Computed values

With a search for surface states (r²SCAN), we obtain for ZnP2 (space group P41212) a computed combined extension of occupied and unoccupied surface states into the gap of 0.00 eV, a computed energy by which filled surface states extend into the bandgap of 0.00 eV and a computed extension of empty surface states into the gap from the conduction band edge of 0.00 eV.